DFT (LDA) predicts that EuIrGaSn (space group #12) has a magnetic moment of 6.83 μB/formula unit.
DFT-r2SCAN predicts that LaTh3C2N2 (space group R-3m) has a magnetic moment of 0.00 μB/formula unit.
optB86b-vdW predicts that Pt(SO4)2 (space group #147) has a magnetic moment of 0.00 μB/formula unit.
DFT-r2SCAN gives Pd4InBi7 (space group P-43m) a magnetic moment of 0.00 μB/formula unit.
DFT-r2SCAN gives Rb3PuO4 (space group P2/c) a magnetic moment of 0.00 μB/formula unit.
DFT-HSE06 predicts that Eu2SiN3H (space group #71) has a magnetic moment of 0.00 μB/formula unit.
optPBE-vdW predicts that Cu2CrI6 (space group #146) (remark: another spin order may be lower) has a magnetic moment of 2.70 μB/formula unit.
DFT-r2SCAN gives TiCo7 (space group #225) (remark: doubtful) a magnetic moment of 10.41 μB/formula unit.